DFT results

Within DFT (r2SCAN), WPt₅Cu₂ (No. 139) is found to have an E_above_hull of 54 meV atom⁻¹, an atomization energy per atom of 5.72 eV atom⁻¹, a DOS at the Fermi level of 0.93 per eV per atom, a γ_bare of 17.60 mJ/(mol K²), a mass per unit volume of 18.56 g/cm3 and a SOC-corrected formation energy of -0.192 eV atom⁻¹.
ordered Ta₁.₅Nb₀.₅Mn (No. 123) was studied in DFT (r2SCAN), where its E_above_hull equals 52 meV atom⁻¹, its atomization energy per atom equals 6.16 eV atom⁻¹, its DOS at the Fermi level equals 0.46 per eV per atom, its γ_bare equals 3.27 mJ/(mol K²), its mass per unit volume equals 13.34 g/cm3 and its SOC-corrected formation energy equals -0.047 eV atom⁻¹.
Within DFT (r2SCAN), ZrFe₅Al₇ (No. 44) is found to have an E_above_hull of 0.0 meV atom⁻¹, an atomization energy per atom of 4.53 eV atom⁻¹, a DOS at the Fermi level of 0.42 per eV per atom, a γ_bare of 12.9 mJ/(mol K²) and a mass per unit volume of 5.10 g/cm3.
Y5SeS4 (C2/m) was studied in DFT (r2SCAN), where its E_above_hull equals 11 meV atom⁻¹, its atomization energy per atom equals 5.70 eV atom⁻¹, its DOS at the Fermi level equals 0.45 per eV per atom, its γ_bare equals 10.7 mJ/(mol K²) and its mass per unit volume equals 5.00 g/cm3.
TiSb (No. 198) was studied in PBEsol+DMFT, where its electronic heat capacity coefficient equals 3.626 mJ/(mol K²).
MnPt₅Ag₂ (No. 139) was studied in DFT (r2SCAN), where its E_above_hull equals 52 meV atom⁻¹, its atomization energy per atom equals 4.92 eV atom⁻¹, its DOS at the Fermi level equals 0.60 per eV per atom, its γ_bare equals 11.20 mJ/(mol K²), its mass per unit volume equals 16.59 g/cm3 and its SOC-corrected formation energy equals -0.226 eV atom⁻¹.
TiNiAl (No. 189) was studied in DFT (r2SCAN), where its E_above_hull equals 0.0 meV atom⁻¹, its atomization energy per atom equals 4.89 eV atom⁻¹, its DOS at the Fermi level equals 0.53 per eV per atom, its γ_bare equals 3.72 mJ/(mol K²) and its mass per unit volume equals 5.33 g/cm3.
Within r2SCAN+rVV10, amorphous Bi₂O₃–Al₂O₃–WO₃–TeO₂ (27.9 mol% Bi₂O₃, 15 mol% Al₂O₃, 14.3 mol% WO₃, 42.9 mol% TeO₂) (remark: a learned potential made the glass) is found to have a phonon entropy at 300 K of 2.89 k_B per atom and a ZPE of 64.3 meV atom⁻¹.
ZnGaON (Pca21) was studied in DFT (r2SCAN), where its heat capacity at constant volume (50 K) equals 11.2 J/(mol K), its heat capacity at constant volume (100 K) equals 31.2 J/(mol K), its heat capacity at constant volume (200 K) equals 58.8 J/(mol K), its heat capacity at constant volume (298 K) equals 74.8 J/(mol K), its heat capacity at constant volume (600 K) equals 92.0 J/(mol K) and its heat capacity at constant volume (1000 K) equals 96.8 J/(mol K).
Within DFT (r2SCAN), Hf₅Mn₄Pt (No. 123) is found to have an E_above_hull of 122 meV atom⁻¹, an atomization energy per atom of 5.29 eV atom⁻¹, a DOS at the Fermi level of 0.77 per eV per atom, a γ_bare of 18.2 mJ/(mol K²), a mass per unit volume of 12.96 g/cm3 and a SOC-corrected formation energy of -0.255 eV atom⁻¹.
PdIn (R-3m) was studied in PBEsol+DMFT, where its electronic heat capacity coefficient equals 1.862 mJ/(mol K²).
Within r2SCAN+rVV10, K₂CdSb(SH)S₃ (No. 2) is found to have a vibrational entropy S_vib at T = 50 K of 50.4 J/(mol K), a vibrational entropy S_vib at T = 100 K of 126.9 J/(mol K), a vibrational entropy S_vib at T = 200 K of 239.4 J/(mol K), a vibrational entropy S_vib at T = 298 K of 316.8 J/(mol K), a vibrational entropy S_vib at T = 600 K of 461.7 J/(mol K) and a vibrational entropy S_vib at T = 1000 K of 571.5 J/(mol K).
Experiment gives AgGaS2 (I-42d) a standard entropy of 145.1 J/(mol K) (298 K, EMF). chalcopyrite AgGaS₂ (No. 122) (temperature: 300) was studied in self-consistent phonons (a learned potential corrected by r2SCAN, on DFT's structure as the potential relaxed it when warm), where its F_vib(300 K, SCPH, r2SCAN-corrected MLIP) equals -21.4 meV atom⁻¹, its S_vib (300 K, SCPH, r2SCAN-corrected MLIP) equals 136.0 J/(mol K), its lowest temperature of dynamical stability from SCPH with an r2SCAN-corrected MLIP equals 0.0 K and its anharmonicity measure σ^A at 300 K without zero-point motion (SCPH, r2SCAN-corrected potential) equals 0.26.
amorphous HfO₂–Sc₂O₃–ZrO₂–SiO₂ (64.5 mol% HfO₂, 9.3 mol% Sc₂O₃, 16.4 mol% ZrO₂, 9.8 mol% SiO₂) was studied in r2SCAN+rVV10 (remark: a learned potential made the glass), where its phonon entropy at 300 K equals 2.30 k_B per atom and its ZPE equals 71.1 meV atom⁻¹.
Within PBEsol+DMFT, Nb₂AuC (No. 166) is found to have an electronic heat capacity coefficient of 5.412 mJ/(mol K²).
Within DFT (r2SCAN), Gd₂Pd₂Pb (No. 127) is found to have an E_above_hull of 0.0 meV atom⁻¹, an atomization energy per atom of 4.66 eV atom⁻¹, a DOS at the Fermi level of 0.50 per eV per atom, a γ_bare of 5.90 mJ/(mol K²), a mass per unit volume of 10.66 g/cm3 and a SOC-corrected formation energy of -0.850 eV atom⁻¹.